Computed values

1. Pt4GeSi3 (space group Pm): LDA unit cell volume 120.6 Å³, number of formula units Z 1